{"compound": "CuTi3", "space_group": "Pm-3m", "system": "-0.5% biaxial strain parallel to (110)", "method": "PBEsol", "remark": "doubtful", "mean in-plane stress, positive in tension [GPa]": -0.465}
{"compound": "C31H19N3", "space_group": "Cc", "system": "-1% biaxial strain parallel to (001)", "method": "r2SCAN+D3(BJ)", "mean in-plane stress, positive in tension [GPa]": -0.168}